DFT results

| Crystal | Space group | Functional | Result |
|---|---|---|---|
| BiSn₃Na₃Sb₂ | No. 186 | r²SCAN | unit cell volume 583.2 Å³; number of atoms in the cell 18 |
| anatase-type ZrO₂ | - | r²SCAN | unit cell volume (12 atoms) 172.3 Å³ |
| AuRhCo | No. 129 | GGA-PBEsol | unit cell volume (Z = 2) 82.64 Å³; volume per atom 13.77 Å³ |
| SrRbCl₃ | No. 127 | rev-vdW-DF2 | unit cell volume 335.1 Å³; number of formula units Z 2 |
| OsKCsO₄ | No. 82 | r²SCAN | unit cell volume (14 atoms) 359.2 Å³; volume per atom 25.66 Å³ |
| Cd(OH)F | Pnma | HSE06+D3 | unit cell volume 189.8 Å³; number of formula units Z 4; volume per atom 11.86 Å³ |
| Cs3Y3ThTe8 | R-3m | r2SCAN+rVV10 | unit cell volume (hexagonal axes) 1864 Å³; number of atoms in the cell 45 |
| Nb2WMoC4 | P3m1 | PET-OMat-S (machine-learned potential) | unit cell volume 88.76 Å³; number of atoms in the cell 8 |
| V2OTe2 | I4/mmm | r²SCAN | unit cell volume 225.5 Å³; number of atoms in the cell 10 |
| CuVTi₂N | No. 123 | r²SCAN | unit cell volume 64.65 Å³; number of formula units Z 1 |
| Ti₃HfO₈ | No. 47 | SevenNet-0 (machine-learned potential) | unit cell volume 134.7 Å³; number of formula units Z 1 |
| Cu2CaGeTe4 | I-4 | MACE-MPA-0+D3(BJ) (machine-learned potential) | unit cell volume 480.8 Å³; number of atoms in the cell 16 |